DFT results

compound, symmetry, theory, cell volume [Å³], number of atoms in the cell, volume per atom [Å³]
Cs₂MnCl₅, I4mm, r2SCAN+U+rVV10, 521.8, 16, 32.61